Calculated properties

1. VAu (space group No. 123), uniaxially strained by +1.5% along [001]: PBEsol+DMFT Sommerfeld coefficient γ 10.710 mJ/(mol K²)